{"formula": "monoclinic SnSi2Ge3N8", "sg": "#6", "xc": "r²SCAN+D3(BJ)-ATM", "remark": "doubtful: it includes the strain energy of another functional's geometry", "ΔE_mix vs. Pm SnSi5N8 and Pm SnGe5N8 [meV per atom]": -2.720}